DFT results

SrLa3Al8 (R3m) | r2SCAN | shear modulus: 47.4 GPa | Young's modulus: 115 GPa | Poisson ratio: 0.21 | density: 4.41 g/cm³ | hydrostatic bulk modulus: 65.4 GPa | universal anisotropy index: 0.02
clinoenstatite (MgSiO3), electrons in the conduction band | r2SCAN with spin–orbit coupling | highest power factor over relaxation time (300 K): 2.8 ×10¹⁰ W/(m K² s) | highest power factor over relaxation time (600 K): 7.6 ×10¹⁰ W/(m K² s) | highest power factor over relaxation time (900 K): 14 ×10¹⁰ W/(m K² s)
Y2WIr3 (P63/mmc) | r2SCAN | nearest neighbours (W–Ir): 2.63 Å | nearest neighbours (Y–Ir): 3.02 Å
Bi2Se3 (C2/m), Bi vacancy, Wyck. 4i, x/a = 0.02, y/b = 0, z/c = 0.29 | r2SCAN+rVV10 with HSE06 band edges | transition level above valence band (+3/+1): 0.28 eV | transition level below conduction band (+3/+1): 0.57 eV | transition level above valence band (+1/-3): 0.59 eV | transition level below conduction band (+1/-3): 0.25 eV
LaRhBi (Pnma) | r2SCAN | plasma frequency: 2.91 eV | rms Fermi velocity: 2.94 ×10⁵ m/s | resistivity times mean free path: 18.5 ×10⁻¹⁶ Ω m² | lowest plasma frequency: 2.70 eV | highest plasma frequency: 3.10 eV | resistivity times mean free path along best axis: 15.8 ×10⁻¹⁶ Ω m²
Li3VCl6 (C2) | r2SCAN+U shifted to the HSE06 gap | onset of direct absorption at 1 per μm: 3.08 eV | theoretical onset above band gap: 0.16 eV | onset of direct absorption at 10 per μm: 5.60 eV | direct absorption at 589 nm: 0.00 per μm | efficiency of an ideal solar cell 0.5 μm thick by direct absorption: 1.7 %
Bi2O2S (P-3m1) | r2SCAN with spin–orbit coupling | undoped Seebeck coefficient (a, 900 K): -354 μV/K | undoped Seebeck coefficient (c, 900 K): -324 μV/K
CuHf2V6O18 (P-1) | HSE06 | largest atomic moment: 0.74 μB | magnetisation: 0.00 T
SrCa4Mg (P4/mmm) | r2SCAN (remark: metallic, and in good metals electrons carry most of the heat) | electronic thermal conductivity by Wiedemann Franz at 300 K: 48 W/(m K) | bulk over shear modulus: 1.79 | longitudinal sound speed: 4.21 km/s | transverse sound speed: 2.38 km/s | mean sound speed: 2.65 km/s | Debye temperature: 228 K | minimum lattice thermal conductivity: 0.42 W/(m K)
chalcopyrite BeSnAs2 | r2SCAN+rVV10 | lattice thermal conductivity in its best direction at 300 K by the Boltzmann equation in r2SCAN: 26.28 W/(m K)
C12H16CaK2N12O16 (C2/m), (110) surface, ending in 2 H over 2 O, from the bulk band edges | HSE06 | surface electron affinity: 1.29 eV
HgCd2Te3 (Cmc21) | HSE06 with spin–orbit coupling | undoped Seebeck coefficient with scattering by density of states (600 K): -637 μV/K | undoped Seebeck coefficient with scattering by density of states (900 K): -421 μV/K
Co4InO8 (Cm) | r2SCAN+U | electron density of states mass: 1.1 m_e | effective density of conduction states at 300 K: 3.1e+19 per cm³ | distance to the next conduction band of its spin: 0.69 eV | distance to the conduction bottom of the other spin: 0.60 eV | hole mass: 5.4 m_e | hole density of states mass: 9.5 m_e
Sr2Hf3S8 (C2/m) | r2SCAN+rVV10 | density: 4.90 g/cm³ | energy above competing phases: 33 meV/atom | cohesive energy: 5.75 eV/atom
ZnSiN2 (010)/CaCO3 (10-14) | r2SCAN+rVV10 with HSE06 band edges | valence offset (film less substrate): 1.43 eV | conduction offset (film less substrate): -0.82 eV
AgSnF6 (P-1) | r2SCAN | energy of formation: -2.17 eV per atom